r2SCAN gives TaReSi (Ima2, No. 46) a net moment per formula unit of 0.00 μB. revPBE predicts that Zr₂Co (I4/mcm, No. 140) has a total magnetic moment of 0.00 μB/formula unit. r²SCAN+rVV10 gives Ag₂SiS₃ (C2/m, No. 12) a total spin moment of 0.00 μB per formula unit. r2SCAN predicts that K₂NaMnF₆ (I4/mmm, No. 139) has a net magnetic moment of 4.0 μB/formula unit.